First-principles data

[HISS] Ta8Co2AlGa in P422, -2% biaxial strain in the (001) plane: calculated band gap Eg = 0.00 eV
[r²SCAN] CdHgO₂ in C2/m, XPS Hg 4f signal, reference: mercury, in space group 166: core-level-to-VBM binding energy difference = 100.09 eV, ΔBE = 0.19 eV, initial-state contribution to the core-level shift = -0.71 eV, final-state contribution to the core-level shift = 0.90 eV
[r²SCAN] PaSi₂ in P6/mmm: unscreened intraband plasma energy = 4.78 eV, minimum unscreened plasma energy over polarizations = 3.65 eV, lowest volume plasmon energy Ep = 16.68 eV, −ε′/ε″ (633 nm) = 0.17, fraction of incident sunlight absorbed by an opaque specimen = 40 %, visible light transmittance of a 10 nm film = 30 %
[r²SCAN] GaCu₂Ca₅ in I4/mcm: shortest Cu–Cu bond length = 2.40 Å, shortest Ca–Cu distance = 3.08 Å, shortest Ca–Ga distance = 3.26 Å
[r²SCAN] Au₄ZrHf in P4/mmm (remark: elastically unstable): elastic constant C11 = 173 GPa, elastic constant C12 = 176 GPa, elastic constant C13 = 129 GPa, elastic constant C33 = 277 GPa, elastic constant C44 = 62.9 GPa, elastic constant C66 = 104 GPa
[r2SCAN+rVV10] Zr₄BiTe₃ in Pmmn: incompressibility = 50 GPa
[r²SCAN] ε-Cu₁₅Si₄: incompressibility = 164 GPa
[r²SCAN] V₄GeC₂ in Cmcm: reflectance (λ = 450 nm) = 46 %, reflectance (λ = 550 nm) = 51 %, reflectance (λ = 633 nm) = 55 %, reflectance (λ = 650 nm) = 57 %
[r²SCAN] TlPd₅Sb in P4/mmm: average atomic basin volume of palladium from Bader analysis = 17.5 Å^3, average atomic basin volume of thallium from Bader analysis = 17.7 Å^3, average atomic basin volume of antimony from Bader analysis = 18.1 Å^3
[HSE06+D3] AuI (aurous iodide) in P3̄m1: theoretical density = 8.691 g/cc, average nearest-neighbor distance = 2.845 Å, unit-cell parameter a = 4.361 Å, unit-cell edge length c = 7.513 Å, average distance from the Au site to its 7 nearest neighbors = 2.885 Å [experimental value: AuI (tetragonal, P42/ncm): density 8.25 g/cm³]
[phonons alone in r2SCAN, at 300 K] MgB₂C in Cmmm, spin-orbit: if heavy: ρph(300 K) = 9.69 μΩ·cm, electronic mean free path ℓ at room temperature from r²SCAN, with any spin–orbit coupling correction included = 21.1 nm
[r²SCAN] Li₆YbB₃O₉ in P2₁/c: average atomic basin volume of lithium from Bader analysis = 3.0 Å^3, average atomic basin volume of ytterbium from Bader analysis = 11.9 Å^3, average atomic basin volume of boron from Bader analysis = 1.6 Å^3, average atomic basin volume of oxygen from Bader analysis = 16.6 Å^3
[r²SCAN] Ag2InAlO4 in P-3m1: shortest Al–O distance = 1.99 Å, shortest Ag–O distance = 2.09 Å, shortest In–O distance = 2.13 Å
[r²SCAN] (001) Rh₂ScSi₂ surface in I4/mmm, terminated by half a plane of Sc over Si: work function φ = 3.31 eV
[r²SCAN] InAu₂Ba₂ in C2/c: V/N = 30.6 Å^3/atom
[HSE06+D3] ZnSn₂O₃ in Pmmn: unit-cell parameter a = 3.793 Å, lattice parameter b = 11.46 Å, unit-cell edge length c = 4.834 Å, theoretical density = 5.545 g/cc, average nearest-neighbor distance = 2.058 Å, mean interlayer spacing ⟨d⟩ = 4.834 Å
[r2SCAN+rVV10 with HSE06 band edges] Ba₅Ta₄O₁₅(0001) on a Ba₂CaWO₆(101) substrate: VBM of Ba₅Ta₄O₁₅ relative to Ba₂CaWO₆ = -1.07 eV, CBM of Ba₅Ta₄O₁₅ relative to Ba₂CaWO₆ = -0.96 eV
[r2SCAN+rVV10 with HSE06 band edges] Bi2WO4(TeO3)2 in C2/c, F on O's site, site 8f at 0.22 -0.0 0.45, in the growth that favours it most: formation energy (EF = Eg/2) = 0.21 eV
[r²SCAN] Cu₂MgP₄ in Fddd: b-axis hole effective mass = 0.42 m_0, m*h,∥c = 0.56 m_0, hole effective mass along a = 0.69 m_0
[r2SCAN+rVV10 with HSE06 band edges] BeHg₂Te₃ in Cmc2₁, Te self-interstitial, defect formation energy minimized over growth conditions: formation energy (EF = Eg/2) = 1.93 eV
[HSE06 + spin-orbit coupling] SnNa₄O₃ in Cc, p-type transport: absolute Seebeck coefficient S(T = 300 K) at doping level N = 1e+18 cm⁻³ = 606 μV/K, absolute Seebeck coefficient S(T = 300 K) at doping level N = 1e+19 cm⁻³ = 408 μV/K, absolute Seebeck coefficient S(T = 300 K) at doping level N = 1e+20 cm⁻³ = 218 μV/K, absolute Seebeck coefficient S(T = 300 K) at doping level N = 1e+21 cm⁻³ = 76 μV/K
[r²SCAN] Zn₄RhSc in F4̄3m: 3d orbital population per Sc atom (occupied states) = 2.2, normalized first moment of the occupied Sc 3d projected density of states about the VBM = -2.45 eV, 4d orbital population per Rh atom (occupied states) = 8.6, normalized first moment of the occupied Rh 4d projected density of states about the VBM = -2.53 eV, 3d orbital population per Zn atom (occupied states) = 10, normalized first moment of the occupied Zn 3d projected density of states about the VBM = -8.04 eV
[r²SCAN] W₂Ca₂SrBa₃O₁₂ in P1: r2SCAN-calculated gap in the absence of spin-orbit effects = 3.41 eV
[r²SCAN] Cu₂ZnSnS₄ (copper zinc tin sulphide) in I4̄2m, under uniaxial strain of +2.25% in the [100] direction, other dimensions fixed: lowest zone-center optical phonon frequency (negative if imaginary) = 75.08 cm^-1